Computed values

PET-OMAD-S (machine-learned potential) predicts that cubic lead hafnate has a cell volume V (5 atoms) of 69.38 Å³ and a volume per atom of 13.88 Å³.
SOGGA predicts that MnCr3Ta2 (space group R-3m, No. 166) has a cell volume V (hexagonal axes, 18 atoms) of 237.0 Å³.
PBEsol gives SnSi7 (space group Amm2, No. 38) a cell volume V of 346.1 Å³ and a number of formula units Z of 2.
SOGGA predicts that Hg4AuAgZr2 (space group Amm2, No. 38) has a cell volume V (16 atoms) of 311.4 Å³.